Calculated properties

DFT (r2SCAN) predicts that rhombohedral RhPt (space group R$\bar{3}$m) has a cell volume V (hexagonal axes) of 174.5 Å³ and a number of formula units Z of 6.
DFT (r2SCAN) predicts that hexagonal YIrB (space group P6$_3$mc) has a cell volume (Z = 2) of 99.36 Å³.
DFT (r2SCAN) predicts that rhombohedral HfTa$_3$O$_6$ (space group R$\bar{3}$) has a unit cell volume (hexagonal axes) of 833.4 Å³ and a number of atoms in the cell of 60.
SevenNet-0 (machine-learned potential) gives orthorhombic Li$_2$PbPH (space group Cmcm) (remark: doubtful: it relaxed to a cell whose proportions differ from the given one's by over 8%) a cell volume (20 atoms) of 324.1 Å³.
SevenNet-0 (machine-learned potential) gives tetragonal lead hafnate (space group I4/m) a unit cell volume of 708.7 Å³ and a number of atoms in the cell of 40.
DFT (r2SCAN) predicts that trigonal CsNa$_2$Sc$_2$TiSe$_6$ (space group P$\bar{3}$m1) has a conventional cell volume of 292.6 Å³ and a number of atoms in the cell of 12.
DFT (PBEsol) gives tetragonal PtNiCuAl$_3$ (space group P4mm) a unit cell volume of 77.96 Å³, a number of atoms in the cell of 6 and a volume per atom of 12.99 Å³.
MACE-MPA-0 (machine-learned potential) predicts that Li5Ge (space group R32) has a conventional cell volume (hexagonal axes) of 286.0 Å³ and a number of formula units Z of 3.